{"compound": "Ag6Cu intermetallic", "space_group": "R-3, rhombohedral", "method": "MACE-MPA-0 (machine-learned potential)", "single-crystal elastic constant C44 [GPa]": 21.29, "ν_VRH": 0.371, "longitudinal sound speed in the polycrystalline material [km/s]": 3.498, "isotropic aggregate VS [km/s]": 1.585, "Debye temperature ΘD from the average sound velocity [K]": 205.9}